DFT results

[r2SCAN+rVV10] rhombohedral Ta2W2O11 (R-3m), (0001) facet, terminated by O over W: surface formation energy = 0.31 J m-2
[r2SCAN] rhombohedral Ag3Al4 (R-3m), (11-20) facet, 4.4 Å thin film (remark: doubtful: the cells may differ in a second way, such as a distortion that only some of them made, so their differences needn't come from the stated change): surface formation energy = 0.97 J m-2
[r2SCAN] rhombohedral Na2BiNbO6 (R-3), (01-18) facet: surface formation energy = 0.59 J m-2
[r2SCAN] orthorhombic ScCuSi (Pnma), (2 1 0) facet: surface formation energy = 1.50 J m-2
[r2SCAN] triclinic Mg2Ta2O7 (P-1), (0 0 1) facet, terminated by half a layer of O over O and Mg: surface formation energy = 1.14 J m-2
[r2SCAN+rVV10] tetragonal AgZn2AlTe4 (I-42m), (1 0 2) facet: surface formation energy = 0.45 J m-2
[LDA] ε-FeSi-type nickel monosilicide, (0 0 1) facet, 4.5 Å thin film (remark: doubtful: it includes the strain energy of another functional's geometry): surface formation energy = 1.33 J m-2
[r2SCAN+U] β-chromium(III) phosphate, (1 1 2) facet, terminated by O over O: surface formation energy = 1.07 J m-2
[r2SCAN] rhombohedral Mg2InSbO6 (R3), (10-14) facet (remark: may be polar): surface formation energy = 1.67 J m-2
[r2SCAN] Hf3CBi (Cmcm), (010) surface: surface formation energy = 1.01 J m-2
[r2SCAN] tetragonal ordered Ba2.5Sr0.5Mg2 (P4/mmm), (1 0 1) facet, terminated by Mg over Ba and Mg: surface formation energy = 0.49 J m-2
[r2SCAN] Y2Mn3Fe (R-3m), (12-32) surface: surface formation energy = 1.50 J m-2
[r2SCAN+rVV10] cubic ordered InSb0.75As0.25 (P-43m), (3 3 1) facet: surface formation energy = 0.69 J m-2
[r2SCAN] orthorhombic Ca2ZrO4 (Pbam), (1 0 1) facet: surface formation energy = 1.21 J m-2
[r2SCAN] CaAuGa (Pnma), (201) surface: surface formation energy = 0.92 J m-2
[r2SCAN] cubic Si7C (P-43m), (1 0 0) facet: surface formation energy = 1.34 J m-2
[r2SCAN+SOC] tetragonal HfTi4N4 (I4/m), (0 0 1) facet, 6.3 Å thin film: surface formation energy = 1.58 J m-2
[SevenNet-l3i5 (machine-learned potential)] cubic MgRuNiAl (F-43m), (1 1 0) facet, 8.4 Å thin film: surface formation energy = 1.47 J m-2
[r2SCAN] RaVS3 (Cmc21), (111) surface (remark: may be polar): surface formation energy = 0.43 J m-2
[r2SCAN] Ba3SnO4 (P21/c), (110) surface: surface formation energy = 0.51 J m-2
[PBEsol] tetragonal Sc2V5Co6Sb7 (I-4m2), (0 0 1) facet: surface formation energy = 0.73 J m-2
[r2SCAN+U] monoclinic RbNi2GaO6 (C2/m), (0 0 1) facet, non-spin-polarized (remark: may be polar): surface formation energy = 1.04 J m-2
[r2SCAN] A15 V3Au, (2 1 0) facet: surface formation energy = 2.27 J m-2
[r2SCAN] cubic antiperovskite Ca3GeO (Pm-3m), (2 1 0) facet, terminated by half a layer of CaGe over Ca2O: surface formation energy = 1.09 J m-2
[r2SCAN] orthorhombic TaMoB (Cmcm), (1 3 0) facet: surface formation energy = 3.72 J m-2
[r2SCAN+D3] tetragonal NbCo2 (I4/mmm), (0 0 1) facet: surface formation energy = 2.79 J m-2
[r2SCAN] monoclinic V8MoCr2 (C2/m), (4 0 -1) facet: surface formation energy = 2.70 J m-2
[r2SCAN+D3(BJ)-ATM] orthorhombic TiVO4 (Pmma), (1 0 0) facet, 5.7 Å thin film: surface formation energy = 0.82 J m-2
[PET-OMat-S (machine-learned potential)] monoclinic ordered Ta0.25Nb0.75As0.5P0.5 (Cm), (0 1 0) facet, 8.4 Å thin film: surface formation energy = 2.38 J m-2
[r2SCAN] rhombohedral Ba4PtO6 (R-3c), (12-32) facet: surface formation energy = 0.86 J m-2
[PBEsol] monoclinic ordered AgIn0.5Ga0.5SeTe (C2), (1 0 0) facet, 12.5 Å thin film: surface formation energy = 0.52 J m-2
[r2SCAN+rVV10] orthorhombic AlSI (Pca2_1), (0 1 0) facet: surface formation energy = 0.10 J m-2